{"formula": "Ni2NbGa", "sg": "P63/mmc", "xc": "r2SCAN", "E_above_hull [meV per atom]": 0.0, "atomization energy per atom [eV/atom]": 5.04, "D(E_F) [per eV per atom]": 0.59, "bare Sommerfeld coefficient [mJ/(mol K²)]": 5.56, "ρ_calc [g/cm3]": 8.70, "measured": "Ni2NbGa (Heusler, Fm-3m): Sommerfeld coefficient 6.48 mJ/(mol K²)"}
{"formula": "K2Te2", "sg": "P-62m", "xc": "r²SCAN+rVV10", "entropy of lattice vibrations at 50 K [J/(mol K)]": 45.6, "entropy of lattice vibrations at 100 K [J/(mol K)]": 96.8, "entropy of lattice vibrations at 200 K [J/(mol K)]": 160.0, "entropy of lattice vibrations at 298 K [J/(mol K)]": 198.8, "entropy of lattice vibrations at 600 K [J/(mol K)]": 267.6, "entropy of lattice vibrations at 1000 K [J/(mol K)]": 318.4}